DFT results

Compound, Symmetry, Functional, Static k value
rhombohedral TaCu3TeS3, R3m, DFT (r2SCAN), 6.8
tetragonal LiNH2, -, DFT (r2SCAN), 6.2